With Boltzmann equation in r2SCAN, we obtain for magnesium orthotellurate (space group #148) a relative coherence contribution to the lattice thermal conductivity at 300 K (r2SCAN) of 7.22 %, a max-to-min anisotropy ratio of the phonon thermal conductivity at 300 K from r²SCAN BTE calculations of 1.00, a smallest principal value of the lattice thermal conductivity tensor at 300 K from the Boltzmann transport equation with r²SCAN of 8.37 W m-1 K-1, a mode-averaged phonon linewidth normalized by frequency at 300 K with the r2SCAN meta-GGA of 1.6 % and a κ$_l$,avg (300 K, phonon BTE, r2SCAN) of 8.37 W m-1 K-1.
Calculations on Sc$_2$GeSe$_4$ (space group #227) with r2SCAN+rVV10 (remark: without LO-TO splitting) yield an ω$_{max}$(Γ) of 286 cm⁻¹.